First-principles data

Calculations on C9H8N2O (P21, #4) with r2SCAN+rVV10 shifted to the HSE06 gap yield an onset of direct absorption at 1 per μm of 3.44 eV, a computed onset above band gap of 0.04 eV, an onset of direct absorption at 10 per μm of 3.47 eV, a direct absorption at 589 nm of 0.00 per μm and an efficiency of an ideal solar cell 0.5 μm thick by direct absorption of 1.5 %.
Calculations on Na3Tl3CaBr8 (R-3m) with r2SCAN+rVV10 shifted to the HSE06 gap yield an onset of direct absorption at 1 per μm of 4.43 eV, a computed onset above band gap of 0.86 eV, an onset of direct absorption at 10 per μm of 4.70 eV, a direct absorption at 589 nm of 0.00 per μm and an efficiency of an ideal solar cell 0.5 μm thick by direct absorption of 0.0 %.